BiAlO3 (R-3c)
functional: r2SCAN meta-GGA
EFG Vzz (Bi): 22.9 ×10²¹ V/m²
quadrupole asymmetry parameter for bismuth: 0.00
magnitude of the Bi quadrupole coupling constant: 233 MHz
highest NQR transition frequency for Bi: 38.9 MHz
EFG Vzz (Al): 0.27 ×10²¹ V/m²
quadrupole asymmetry parameter for aluminum: 0.00